First-principles data

Crystal  Symmetry  Functional  Result
Zr4AlAsN2  P-6m2  HISS  unit-cell volume 127.2 Å³; number of atoms in the cell 8; volume per atom 15.90 Å³
ordered Si0.5Ge0.5  C2/c  GFN1-xTB (tight binding)  unit cell volume 341.3 Å³; number of atoms in the cell 16
ordered PbSe0.5Te0.5  Pmmn  HSE06  cell volume (8 atoms) 255.8 Å³; volume per atom 31.98 Å³
Hf2Ti2N3  I4/mmm  PBEsol  unit cell volume 167.0 Å³; number of atoms in the cell 14
Sn3SiC4  P-43m  r2SCAN  unit cell volume 115.4 Å³; number of atoms in the cell 8
ordered Cd0.5Hg0.5S  P-4m2  r2SCAN  volume of the conventional unit cell 103.2 Å³; number of atoms in the cell 4; volume per atom 25.80 Å³
Mg16MnCo15Ge16  I-42m  r2SCAN  cell volume 1471 Å³; number of atoms in the cell 96; volume per atom 15.32 Å³
UO2(SeO3)  P21/m  r²SCAN+rVV10  volume of the unit cell 207.2 Å³; number of formula units Z 2